Computed values

1. KAlF4 (P4/mmm): r²SCAN shifted to the HSE06 gap RI (long-wavelength limit) 1.37, high-frequency dielectric constant ε∞ 1.88, refractive index n (λ = 589 nm) 1.38, optical anisotropy Δn in the long-wavelength limit 0.008, birefringence (λ = 589 nm) 0.008, constringence 130
2. Ca4Bi6O13 (Amm2), (120)-oriented surface, top layer 3 O, then Ca: DFT (r2SCAN) surface energy 0.66 J/m2
3. C7H3F3O2 (P21/c): r²SCAN+rVV10 energy above the ground-state hull 266 meV/atom, E_coh 5.30 eV atom⁻¹, mass per unit volume 1.94 g/cc
4. Ni2FeO3 (Immm): DFT (r2SCAN) bulk modulus B 204 GPa